{"compound": "rhombohedral silver chromium diselenide", "space_group": "R3m, No. 160", "method": "DFT (r2SCAN)", "net magnetic moment [μB per formula unit]": 0.00}
{"compound": "tetragonal lithium cobalt(II) phosphate", "space_group": "I-4, No. 82", "method": "DFT (PBEsol)", "remark": "another spin order may be lower", "net magnetic moment [μB per formula unit]": 3.00}
{"compound": "trigonal Ga4In2O9", "space_group": "P-3c1, No. 165", "method": "DFT (r2SCAN)", "net magnetic moment [μB per formula unit]": 0.00}
{"compound": "rhombohedral Al4Co2Mn", "space_group": "R-3m, No. 166", "method": "HISS", "remark": "other calculations of this phase find no net moment", "net magnetic moment [μB per formula unit]": 3.58}